DFT results

crystal & method & remark & result \\
\hline
F-43m BeTe(110) on I41/amd BaCu2O2(100) & r2SCAN+rVV10 with HSE06 band edges & - & hole barrier from BeTe into BaCu2O2 -0.670 eV; electron barrier from BaCu2O2 into BeTe -0.870 eV \\
RbHoO2(0001) on top of InBr(010), lattice match 2 & r2SCAN+rVV10 with HSE06 band edges & 4f levels left out & hole barrier from RbHoO2 into InBr 0.499 eV; electron barrier from InBr into RbHoO2 4.26 eV \\
AgSbF6(100) on top of SrSe(100) & r2SCAN+rVV10 with HSE06 band edges & - & hole barrier from AgSbF6 into SrSe -2.86 eV; electron barrier from SrSe into AgSbF6 -2.46 eV \\
ZnGeAs2(101) on top of CuGaSe2(101), lattice match 2 & r2SCAN+rVV10 with HSE06 band edges & this method missed its lab check & hole barrier from ZnGeAs2 into CuGaSe2 0.46 eV; electron barrier from CuGaSe2 into ZnGeAs2 0.12 eV \\
ZrSiO4(100) on top of MoSe2(0001) & r2SCAN+rVV10 with HSE06 band edges & - & hole barrier from ZrSiO4 into MoSe2 -3.55 eV; electron barrier from MoSe2 into ZrSiO4 1.54 eV \\
Pmc21 ScAlN2(110) [wurtzite (10-10)] on P3221 SiO2(01-11) & r2SCAN+rVV10 with HSE06 band edges & - & hole barrier from ScAlN2 into SiO2 3.18 eV; electron barrier from SiO2 into ScAlN2 -0.473 eV \\
I41/amd TiO2(101) on R-3m Sr3P2O8(01-12) & r2SCAN+rVV10 with HSE06 band edges & - & hole barrier from TiO2 into Sr3P2O8 -0.304 eV; electron barrier from Sr3P2O8 into TiO2 -4.25 eV \\
ScAlN2(010) [wurtzite (10-10)] on top of cubic CdS(110) & r2SCAN+rVV10 with HSE06 band edges & - & hole barrier from ScAlN2 into CdS 0.260 eV; electron barrier from CdS into ScAlN2 2.36 eV \\
AlAs(110) on top of LaRhO3(001) & r2SCAN+rVV10 with HSE06 band edges & - & hole barrier from AlAs into LaRhO3 0.88 eV; electron barrier from LaRhO3 into AlAs 0.71 eV \\
BaF2(111) on top of RbLaS2(0001) & r2SCAN+rVV10 with HSE06 band edges & - & hole barrier from BaF2 into RbLaS2 -5.32 eV; electron barrier from RbLaS2 into BaF2 0.0875 eV \\
CdZnTe2(100) [zincblende (110)] on top of GaAs(110) & r2SCAN+rVV10 with HSE06 band edges & - & hole barrier from CdZnTe2 into GaAs -0.292 eV; electron barrier from GaAs into CdZnTe2 -0.0684 eV \\
BaAgSb(10-10) on top of CaO(100) & r2SCAN+rVV10 with HSE06 band edges & - & hole barrier from BaAgSb into CaO 2.52 eV; electron barrier from CaO into BaAgSb -2.43 eV \\